Simulation summary

formula & symmetry & system & functional & result \\
\hline
FrCoTiOF5 & Imma & - & r2SCAN+U & mean local plus induced spin moment per Co atom 3 μ_B \\
BeSe & P42/mnm & at 300 K & r²SCAN & median mean free path Λ of thermal energy carriers 91 nm; median phonon group velocity (heat-carrying modes) 2.8 km s⁻¹; median τ$_{ph}$ (heat carriers) 29 ps \\
AuSbS$_2$ & C2/c, #15 & - & r2SCAN+rVV10 shifted to the HSE06 gap & zero-frequency electronic refractive index 2.85; electronic part of the relative permittivity (ε$_{el}$) 8.13; n(589 nm) 3.19; Δn (long-wavelength limit) 0.127; double refraction for 589 nm light 0.145; direct-transition absorption onset at α = 1 × 10⁴ cm⁻¹ 2.35 eV \\
Sb$_2$Se$_2$Te & R3m, #160 & substitutional Re on the Sb site (ReSb) (next to 6 Se), sublattice concentration 1/14 & rVV10 & net spin magnetization integrated over the cell 2 μ_B; max. atomic spin moment m$_s$ 1.210 μ_B \\